r²SCAN+rVV10 fit to orders, mean field predicts that KMn2PS (space group I4mm) (transition: Néel) has a T_N^MF (total-energy mapping) of 1743 K.